Simulation summary

Within r²SCAN+rVV10, C6H2ClN3O6 [P2_1/c] is found to have an energy above hull of 740 meV/atom, a cohesive energy of 4.74 eV/atom and a density of 1.94 g/cm³.

NiS6Br2 [P-1] was studied in r²SCAN+rVV10, where its volume equals 23 Å³ per atom.

LiGd2AsS2 [Immm] was studied in r2SCAN, where its electron mass (along a) equals 0.22 m_e, its electron mass (along c) equals 0.41 m_e and its electron mass (along b) equals 1.4 m_e.

Within r²SCAN+rVV10, Nd7B8C8Te2SeS2 [P1] is found to have a bulk modulus of 117 GPa.

Within r2SCAN, MnPd6Ag [P4/mmm] is found to have an elastic constant (C11) of 196 GPa, an elastic constant (C12) of 144 GPa, an elastic constant (C13) of 140 GPa, an elastic constant (C33) of 199 GPa, an elastic constant (C44) of 70.3 GPa and an elastic constant (C66) of 77.1 GPa.

Within r2SCAN, Mg4TaRh5 [P4/mmm] is found to have a computed band gap of 0.0 eV.

Within r²SCAN+rVV10, the trigonal Co2AlSi2 (01-11)/tetragonal Bi2OS2 (001) interface is found to have a shortest distance across of 2.29 Å.

Within HSE06+D3, PbBi7O8Cl8 [P4mm] is found to have a volume of 18 Å³ per atom.

Within r²SCAN with HSE06 band edges, N incorporated on the O sublattice in BaLa2In2O7 [P4_2/mnm] (Wyck. 8h, x/a = 0, y/b = 0.5, z/c = 0.11) (remark: further charges may be stable) is found to have a transition level above valence band (0/-1) of 1.61 eV and a transition level below conduction band (0/-1) of 2.47 eV.

the monoclinic Ca3V2O8 (100)/tetragonal SrO2 (001) interface was studied in r²SCAN+rVV10 with HSE06 band edges, where its valence offset (film less substrate) equals -1.59 eV and its conduction offset (film less substrate) equals -1.29 eV.

CeAl2Ge2 [P-3m1] was studied in r2SCAN, where its absorption of a small sphere in water (400 to 700 nm) equals 11 μm²/μm³ and its absorption of a small sphere in water (700 to 1350 nm) equals 7.3 μm²/μm³.

Ge incorporated on the Sb sublattice (site 1 of 2) in In6AlP5Sb2 [P1] (substitution level 1/4) was studied in r²SCAN+D3(BJ) (remark: doubtful), where its net spin moment of the cell equals 0.317 μB and its largest spin moment on one atom equals 0.082 μB.